Computed values

1. InAlN<sub>2</sub> in P3m1: PBE+D3(BJ) volume of the conventional unit cell 103.9 Å³, number of atoms in the cell 8
2. CrAs<sub>2</sub> in Pnnm: OFR2 (remark: not the ground state; doubtful) conventional cell volume (6 atoms) 102.0 Å³
3. thortveitite (Sc<sub>2</sub>Si<sub>2</sub>O<sub>7</sub>) in C2/m: PET-OMAD-S (machine-learned potential) unit cell volume 252.5 Å³, number of formula units Z 2, volume per atom 11.48 Å³
4. Ti<sub>3</sub>TaO<sub>7</sub> in C222<sub>1</sub>: r2SCAN (remark: doubtful) cell volume V (Z = 4) 469.4 Å³
5. CuSnGeTe<sub>3</sub> in P2<sub>1</sub>/m: r²SCAN+rVV10 unit-cell volume (12 atoms) 325.2 Å³, volume per atom 27.10 Å³
6. Ti<sub>6</sub>Ni<sub>3</sub>AgAl<sub>2</sub> in I4mm: r2SCAN volume of the conventional unit cell 356.3 Å³, number of formula units Z 2
7. LuNi<sub>2</sub>B<sub>2</sub>C in I4/mmm: PBEsol unit cell volume (12 atoms) 123.3 Å³
8. GdKS2 in R-3m: r2SCAN conventional cell volume (hexagonal axes) 317.7 Å³, number of atoms in the cell 12
9. Mn<sub>4</sub>Ni<sub>7</sub>Cu<sub>2</sub>Ge<sub>3</sub> in Cm: r2SCAN unit-cell volume (32 atoms) 382.7 Å³, volume per atom 11.96 Å³
10. Y<sub>12</sub>Ni<sub>5</sub>Bi in Immm: r2SCAN conventional cell volume 909.0 Å³, number of formula units Z 2, volume per atom 25.25 Å³
11. Cu3Sc in I4/mmm: MACE-MPA-0 (machine-learned potential) volume of the unit cell (8 atoms) 114.4 Å³, volume per atom 14.30 Å³
12. Tl<sub>2</sub>Cd<sub>3</sub>Te<sub>4</sub> in C2/c: r²SCAN+rVV10 conventional cell volume 1220 Å³, number of atoms in the cell 36, volume per atom 33.89 Å³
13. Lu2NiO5 in P-1: r²SCAN+U unit cell volume 193.4 Å³, number of atoms in the cell 16
14. PtMg7 in Fm-3m: SevenNet-l3i5 (machine-learned potential) volume of the conventional unit cell (Z = 4) 640.9 Å³
15. SnAs<sub>2</sub>O<sub>7</sub> in C2: r²SCANh volume of the conventional unit cell (Z = 2) 265.0 Å³
16. Sc<sub>2</sub>ZrN in Immm: r2SCAN cell volume V 146.8 Å³, number of atoms in the cell 8
17. C<sub>8</sub>H<sub>4</sub>N<sub>8</sub>Tl<sub>2</sub> in C2/c: r²SCAN+rVV10 unit cell volume 1054 Å³, number of formula units Z 4
18. HfSnS<sub>4</sub> in Imma: PET-MAD-S 1.6+D3(BJ) (machine-learned potential) volume of the unit cell 549.3 Å³, number of atoms in the cell 24
19. Y<sub>2</sub>TaNbO<sub>8</sub> in P-1: r2SCAN unit cell volume 294.3 Å³, number of atoms in the cell 24
20. Mg<sub>4</sub>TeS<sub>3</sub> in Cm: LAK unit cell volume 405.0 Å³, number of formula units Z 2
21. ZnRh<sub>2</sub>SnO<sub>6</sub> in P2/c: r²SCAN+rVV10 unit cell volume (Z = 8) 911.2 Å³
22. Mg2BN2Cl in C2/c: HSE06 conventional cell volume (24 atoms) 358.2 Å³, volume per atom 14.92 Å³
23. ZrSnS<sub>4</sub> in C2/m: r²SCAN+D3(BJ) unit cell volume 276.7 Å³, number of atoms in the cell 12
24. Zr<sub>2</sub>NiSi in Amm2: r2SCAN unit cell volume 139.6 Å³, number of atoms in the cell 8
25. TbRh₂In in Fm-3m: r2SCAN volume of the conventional unit cell 288.3 Å³, number of formula units Z 4, volume per atom 18.02 Å³
26. CaSnO<sub>3</sub> in R-3: MACE-MPA-0 (machine-learned potential) volume of the conventional unit cell (hexagonal axes) 415.6 Å³, number of formula units Z 6
27. B<sub>2</sub>PN in R3m: AM05 unit cell volume (hexagonal axes) 105.5 Å³, number of atoms in the cell 12
28. Fe6Al2C in I4/mmm: r2SCAN unit cell volume (Z = 2) 205.4 Å³
29. GdAgPb in P6<sub>3</sub>/mmc: PET-OMat-S (machine-learned potential) unit cell volume (Z = 2) 153.0 Å³
30. SnS<sub>2</sub> in P2<sub>1</sub>/c: rev-vdW-DF2 unit cell volume 324.3 Å³, number of atoms in the cell 12
31. Sc<sub>2</sub>Ir<sub>5</sub>SiB<sub>2</sub> in P4/mbm: r2SCAN unit-cell volume 262.2 Å³, number of atoms in the cell 20, volume per atom 13.11 Å³
32. Na<sub>2</sub>H<sub>2</sub>S in C2/c: WC unit cell volume (Z = 4) 288.3 Å³